DFT results

Ca(N3)2 (space group Fddd) / r2SCAN / mean on site force constant (Ca): 94 N/m / mean on site force constant (N): 715 N/m
TlCoUS3 (space group Cmcm) / r2SCAN / mean on site force constant (Tl): 16 N/m / mean on site force constant (Co): 108 N/m / mean on site force constant (U): 189 N/m / mean on site force constant (S): 105 N/m
BaZn(CN2)2 (space group Pbca) / r2SCAN / mean on site force constant (Ba): 82 N/m / mean on site force constant (Zn): 168 N/m / mean on site force constant (C): 869 N/m / mean on site force constant (N): 494 N/m
weberite-type Na2Te2O7 / r2SCAN / mean on site force constant (Na): 44 N/m / mean on site force constant (Te): 720 N/m / mean on site force constant (O): 238 N/m
YIn2AlS6 (space group C2/c) / r2SCAN+rVV10 / mean on site force constant (Y): 122 N/m / mean on site force constant (In): 145 N/m / mean on site force constant (Al): 200 N/m / mean on site force constant (S): 128 N/m
MnCu4Sn (space group F-43m) / r2SCAN / mean on site force constant (Mn): 59 N/m / mean on site force constant (Cu): 118 N/m / mean on site force constant (Sn): 94 N/m
cobalt hydrogencyanamide (space group Pnnm) / r2SCAN / mean on site force constant (Co): 153 N/m / mean on site force constant (C): 921 N/m / mean on site force constant (N): 611 N/m / mean on site force constant (H): 254 N/m
cesium tetrafluoroarsenate(III) (space group P2_1) / r2SCAN / mean on site force constant (Cs): 31 N/m / mean on site force constant (As): 403 N/m / mean on site force constant (F): 116 N/m
Hf3ZrS8 (space group R-3m) / r2SCAN+rVV10 / mean on site force constant (Hf): 187 N/m / mean on site force constant (Zr): 179 N/m / mean on site force constant (S): 136 N/m
EuBi2O4Cl (space group P4/mmm) / r2SCAN / mean on site force constant (Eu): 208 N/m / mean on site force constant (Bi): 206 N/m / mean on site force constant (O): 149 N/m / mean on site force constant (Cl): 29 N/m